Computed values

We ran r2SCAN+rVV10 on 4H-CdBr$_2$ and found that its distance to the next valence band is 0.00 eV.

When C$_7$H$_{14}$Cl$_2$N$_6$OS$_2$ in #2 is calculated with r2SCAN+rVV10, the distance to the next valence band is 0.02 eV.

When K1 P1 Se5 Ti1 in #12 is calculated with r2SCAN+rVV10, the distance to the next valence band is 0.08 eV.

We ran r2SCAN+rVV10 on C16H14O5 in P-1 and found that its distance to the next valence band is 0.00 eV.

We ran r2SCAN+rVV10 on Ag2SnSe3 in Fdd2 and found that its distance to the next valence band is 0.00 eV.

When K2 Sb1 Te4 Y1 in #10 is calculated with r2SCAN+rVV10, the distance to the next valence band is 0.27 eV.

When C17H14N2O3 in P-1 is calculated with r2SCAN+rVV10, the distance to the next valence band is 0.28 eV.

When F1 S2 Sc1 Sr1 in #123 is calculated with r2SCAN, the distance to the next valence band is 1.60 eV.

We ran r2SCAN+rVV10 on Bi1 Cs1 Rb2 in #225 and found that its distance to the next valence band is 0.00 eV.

We ran r2SCAN+rVV10 on Br6 Cs1 Dy1 Sn1 in #149 and found that its distance to the next valence band is 1.20 eV.

When Cu2 K2 Se4 Th1 in #12 is calculated with r2SCAN+rVV10, the distance to the next valence band is 0.32 eV.

We ran r2SCAN+rVV10 on Br8 Cs1 Na1 Tl2 in #82 and found that its distance to the next valence band is 0.00 eV.

We ran r2SCAN on Fe2 S3 Se1 in #6 and found that its distance to the next valence band is 0.14 eV.

When I2 Se2 Sr3 in #12 is calculated with r2SCAN+rVV10, the distance to the next valence band is 0.03 eV.

When Rb2PdPt2S4 in Fmmm is calculated with r2SCAN+rVV10, the distance to the next valence band is 0.70 eV.